Crystal & Symmetry & Method & Remark & Result \\
\hline
tetragonal Ce$_{2}$FeRuSi$_{2}$ & P$\bar{4}$m2, no. 115 & LDA & - & net moment per formula unit 0.18 μB \\
monoclinic Al$_{4}$Ba$_{3}$O$_{9}$ & C2, no. 5 & r2SCAN & - & total magnetic moment 0.00 μB per formula unit \\
orthorhombic GaLaO$_{3}$ & - & r2SCAN & - & total spin moment per formula unit 0.00 μB \\
tetragonal RuZr$_{9}$ & P4/m, no. 83 & r2SCAN & - & net magnetic moment 0.00 μB per formula unit \\
rhombohedral C$_{5}$Sc$_{2}$Zr$_{3}$ & R$\bar{3}$m, no. 166 & r2SCAN & - & total spin moment 0.00 μB/formula unit \\
tetragonal C$_{12}$Na$_{4}$NiPd & P4/mmm, no. 123 & HSE06 & - & magnetic moment 0.00 μB per formula unit \\
monoclinic Ag$_{7}$CuMg$_{8}$Sb$_{8}$ & C2, no. 5 & r2SCAN+rVV10 & - & total spin moment per formula unit 0.00 μB \\
Ba6MgIn & I4/mmm & r2SCAN & - & net moment per formula unit 0.00 μB \\
rhombohedral CdMnO$_{3}$ & R$\bar{3}$, no. 148 & r2SCAN+U & - & magnetic moment per formula unit 3.0 μB \\
DyMg7 & Cmcm & r2SCAN & 4f moments left out & net magnetic moment per f.u. 0.00 μB \\
ferroelectric orthorhombic HfO$_{2}$ & - & HSE06 & - & net magnetic moment 0.00 μB/formula unit \\
Cu10CoNi & I4/mmm & PBEsol & another spin order may be lower & total magnetic moment per formula unit 2.03 μB \\
FeIr & R-3m & PBE & - & total magnetic moment per formula unit 0.00 μB \\
trigonal AsIn$_{4}$Se & P$\bar{3}$m1, no. 164 & r2SCAN+rVV10 & - & magnetic moment per formula unit 0.00 μB \\
hexagonal Rh$_{6}$Si$_{4}$U & P$\bar{6}$m2, no. 187 & r2SCAN & - & net magnetic moment per f.u. 2.14 μB \\
orthorhombic IrSi$_{2}$ & Cmce, no. 64 & rev-vdW-DF2 & - & magnetic moment 0.00 μB per formula unit \\